1. tetragonal TlNa₂AsO₄ (No. 121): DFT-HSE06 cell volume 254.5 Å³, number of formula units Z 2, volume per atom 15.90 Å³
2. CaScGe2 (Amm2): AM05 cell volume (8 atoms) 169.1 Å³, volume per atom 21.14 Å³
3. Co2B6O9F3(NO3) (R3): r2SCAN+U+rVV10 cell volume (hexagonal axes) 717.8 Å³, number of formula units Z 3, volume per atom 9.970 Å³
4. triclinic PbBiP₁₂ (No. 2): rev-vdW-DF2 cell volume 288.0 Å³, number of atoms in the cell 14
5. half-Heusler LiZnAs (F-43m): r2SCAN+rVV10 cell volume 203.5 Å³, number of atoms in the cell 12
6. SrGeP2O8 (C2/m): DFT-r2SCAN cell volume 292.9 Å³, number of formula units Z 2
7. tetragonal Zn₄MgTe₅ (No. 119): DFT-HSE06 cell volume 598.5 Å³, number of formula units Z 2
8. W3Ag (Pm-3m): AM05 cell volume 61.65 Å³, number of atoms in the cell 4
9. tetragonal IrTa (No. 123): PET-OMAD-S (machine-learned potential) cell volume 31.22 Å³, number of formula units Z 1
10. hexagonal Sn₂Al₃PdMg₃ (No. 189): DFT-PBEsol cell volume (9 atoms) 178.1 Å³
11. rhombohedral tantalum monocarbide (No. 160): rev-vdW-DF2 cell volume (hexagonal axes) 155.3 Å³, number of atoms in the cell 12, volume per atom 12.94 Å³
12. hcp zirconium: DFT-PBE cell volume 46.80 Å³, number of atoms in the cell 2
13. rhombohedral AlBi₂TiO₆ (No. 146): MACE-MPA-0 (machine-learned potential) cell volume (hexagonal axes) 361.7 Å³, number of formula units Z 3, volume per atom 12.06 Å³
14. InGaSbAs (R3m): DFT-r2SCAN cell volume (hexagonal axes, 48 atoms) 1387 Å³, volume per atom 28.89 Å³
15. cubic Ir₇Hf (No. 225): GFN1-xTB (tight binding) cell volume 522.9 Å³, number of atoms in the cell 32
16. monoclinic Ga₂SbSe (No. 12): DFT-r2SCAN cell volume 176.8 Å³, number of formula units Z 2